Calculated properties

Compound & Symmetry & Case & Theory & Result & experiment \\
\hline
WN$_{2}$ & P$\bar{6}$m2, No. 187 & (10$\bar{1}$0) in-plane biaxial strain of +1.2% & N12-SX & theoretical electronic band gap 1.6 eV & - \\
RhSc$_{3}$Si$_{3}$ & Pnma, No. 62 & neutral vacant Si site ($\mathrm{Va_{Si}}$), Si-rich chemical potential, lattice site 4c, frac. coords. [0.34, 0.25, 0.75] & r2SCAN & formation energy E$_{f}$ 2.8 eV & - \\
AlCoY & Pnma, No. 62 & - & r2SCAN & partial DOS of Y 4d states at E$_{F}$ per eV and Y atom 0.79; partial DOS of Co 3d states at E$_{F}$ per eV and Co atom 0.70; partial DOS of Al 3p states at E$_{F}$ per eV and Al atom 0.40 & - \\
baghdadite (ZrCa$_{3}$Si$_{2}$O$_{9}$) & - & Co replacing Zr ($\mathrm{Co_{Zr}}$), defect formation energy minimized over growth conditions & r2SCAN with HSE06 band edges & energy of formation for net charge 0 with the electron chemical potential at the VBM 2.06 eV; energy of formation for net charge -1 with the electron chemical potential at the VBM 4.02 eV; energy of formation for net charge -2 with the electron chemical potential at the VBM 7.71 eV & - \\
InZnTi$_{6}$ & Pm$\bar{3}$, No. 200 & - & r2SCAN & plasma energy 1.97 eV; √⟨v_F²⟩ 2.24 ×10⁵ m/s; electrical resistivity times electron MFP 30.7 ×10⁻¹⁶ Ω m² & - \\
Bi$_{2}$CN$_{2}$O$_{2}$ & P$\bar{3}$m1, No. 164 & (10$\bar{1}$0) in-plane biaxial strain of -1.2% & HSE06 & mean atomic volume 15 Å3/atom & - \\
Zn$_{3}$Cs$_{2}$O$_{4}$ & Ibam, No. 72 & - & HSE06 & theoretical electronic band gap 3.7 eV & - \\
Si$_{3}$Ge(112) [diamond structure (110)] on Bi$_{2}$Sn$_{2}$O$_{7}$(110) & - & - & r2SCAN+rVV10 with HSE06 band edges & VBM of Si$_{3}$Ge relative to Bi$_{2}$Sn$_{2}$O$_{7}$ 2.30 eV & - \\
CdHgZn3Te5 & Imm2 & - & PBEsol & m$_{h}$* (harmonic average over directions) 0.119 mₑ; modulus of rigidity (Hill average) 19.17 GPa; Hill-averaged Young's modulus 50.57 GPa; Poisson's ratio (Voigt–Reuss–Hill average) 0.319; polycrystalline longitudinal sound velocity 3.389 km/s & - \\
PtIrKGe$_{2}$ & I$\bar{4}$m2, No. 119 & - & r2SCAN & partial DOS of Ir 5d states at E$_{F}$ per eV and Ir atom 0.24; partial DOS of Pt 5d states at E$_{F}$ per eV and Pt atom 0.12; partial DOS of Ge 4s states at E$_{F}$ per eV and Ge atom 0.037; partial DOS of Ge 4p states at E$_{F}$ per eV and Ge atom 0.28 & - \\
Ga$_{2}$Rh$_{3}$V & P4/mmm, No. 123 & - & r2SCAN & density of electronic states at ε$_{F}$ 0.36 per eV per atom & - \\
Ag$_{3}$SI & R3, No. 146 & - & HSE06 & theoretical smallest direct gap 1.97 eV; theoretical electronic band gap E$_{g}$ with SOC included 1.37 eV; theoretical direct band gap with SOC 1.84 eV & Ag3SI (α, Im-3m): optical gap 1.47 eV (298 K, quenched, photoacoustic spectroscopy); Ag3SI (β, Pm-3m): optical gap 1.11 eV (298 K, annealed, photoacoustic spectroscopy) \\